Simulation summary

Compound	Symmetry	Functional	Remark	Result
NiCuCo2	Cmmm	DFT-PBE	-	cell volume 89.53 Å³; number of atoms in the cell 8
Ti7SiN8	Fm-3m	DFT-PBEsol	-	unit cell volume 583.0 Å³; number of formula units Z 4; volume per atom 9.110 Å³
Cd2SbBr	P3m1	DFT (LDA)	-	conventional cell volume 331.4 Å³; number of atoms in the cell 12
WTl3F7	R3m	r2SCAN+U	-	unit cell volume (hexagonal axes, Z = 3) 613.1 Å³; volume per atom 18.58 Å³
AlNbHfC	P-6m2	PET-MAD-S 1.6 (machine-learned potential)	-	conventional cell volume 123.2 Å³; number of atoms in the cell 8
HfSiGe2	Amm2	DFT-PBEsol	-	cell volume 339.6 Å³; number of atoms in the cell 16
lithiophilite (MnLiPO4)	-	revPBE+D3	D3 may have made this false	unit cell volume (Z = 4) 297.9 Å³
elpasolite ErNaCs2Cl6	-	r2SCAN+rVV10	-	unit cell volume 1186 Å³; number of atoms in the cell 40
Ag2Pd2Ba3	Immm	DFT-PBEsol	-	unit-cell volume 403.6 Å³; number of formula units Z 2
Nb3TaC2N2	Pm	DFT-r2SCAN	-	volume of the unit cell (8 atoms) 89.35 Å³
YPr	R-3m	DFT-PBE	not the ground state	unit cell volume (hexagonal axes) 196.4 Å³; number of atoms in the cell 6
AuCuI2	P-4m2	DFT-r2SCAN	-	unit cell volume 121.5 Å³; number of formula units Z 1